Q: What does r2SCAN give for Si7C (space group P-43m, cubic) (remark: without LO-TO splitting)?
A: The top optical phonon is 591 cm⁻¹.

Task: estimate the r2SCAN+SOC result for holes in BaCaMgBi2 (space group Cmc21) (remark: The undoped crystal's own electrons and holes change the coefficient by 10 μV/K or more up to 10¹⁸ per cm³ at 300 K, up to 10¹⁹ at 600 K and up to 10²⁰ at 900 K, and the second set's often at heavier doping and lower temperature too. Those values, of which some even have their sign reversed, hang on the gap, and on giving electrons and holes the same relaxation time. r2SCAN usually makes a gap too narrow. HSE06 gives these bands a gap of 0.11 eV).
Answer: Seebeck coefficient at 900 K (doping 1e+19 per cm³) 43 μV/K and Seebeck coefficient at 900 K (doping 1e+20 per cm³) 129 μV/K

Q: What does r2SCAN give for the La-Pt-Zn compound LaPt4Zn (space group P-6m2, hexagonal)?
A: The electrons per atom (filled shells, La 5d) is 2.1, the band centre from the Fermi level (filled shells, La 5d) is -3.39 eV, the electrons per atom (filled shells, La 4f) is 0.2, the band centre from the Fermi level (filled shells, La 4f) is -2.27 eV, the electrons per atom (filled shells, Pt 5d) is 9.0 and the band centre from the Fermi level (filled shells, Pt 5d) is -3.35 eV.

Q: What does r2SCAN+U give for Sr2CoSbO6 (space group P21/c, monoclinic)?
A: The energy above hull is 5 meV/atom, the density is 6.06 g/cm³ and the formation energy with spin-orbit coupling is -2.284 eV/atom.